At the PBEsol level, Mg substituting for vanadium in trigonal CV₂ (P3̄m1) (1 in every 18 substituted) shows a density of states within about 0.4 eV of the Fermi level of 0.670 states/eV per atom.